DFT results

We ran r2SCAN on an interstitial Ca atom (Ca$_\text{i}$) in SiN$_{1.333}$ glass (mean over sites) (remark: the same calculation in HSE06 failed its lab check in oxides; a learned potential made the glass) and found that its (2+/+) thermodynamic transition level above the valence band edge is 1.61 eV, its (+/0) thermodynamic transition level above the valence band edge is 1.65 eV and its (2+/0) thermodynamic transition level above the valence band edge is 1.63 eV.